Simulation summary

Ag$_2$Se (space group Cmcm, #63)
functional: LDA
cell volume V (12 atoms): 249.3 Å³